Simulation summary

| formula | symmetry | method | result |
|---|---|---|---|
| tetragonal Pd2UGe2 | I4/mmm, #139 | MACE-MPA-0 (machine-learned potential) | conventional cell volume (Z = 2) 184.1 Å³; volume per atom 18.41 Å³ |
| LaIr$_{2}$SnSi | No. 107 | AM05 | conventional cell volume (Z = 2) 192.7 Å³; volume per atom 19.27 Å³ |
| face-centered cubic zirconium | - | GGA-PBEsol | conventional cell volume 89.05 Å³; number of atoms in the cell 4 |
| ZnFeC$_{2}$O$_{6}$ | No. 148 | PET-OMat-S (machine-learned potential) | conventional cell volume (hexagonal axes, 30 atoms) 299.8 Å³; volume per atom 9.993 Å³ |
| TaCo$_{2}$Ga | No. 225 | GGA-PBEsol | conventional cell volume (16 atoms) 203.2 Å³; volume per atom 12.70 Å³ |
| Ca$_{2}$CuAlO$_{4}$ | No. 123 | r²SCAN | conventional cell volume 100.7 Å³; number of atoms in the cell 8; volume per atom 12.59 Å³ |
| MnWB$_{4}$ | No. 71 | GGA-PBEsol | conventional cell volume (Z = 2) 98.99 Å³ |
| Pd5PtAl2 | Pbam | r²SCAN | conventional cell volume 232.6 Å³; number of formula units Z 2 |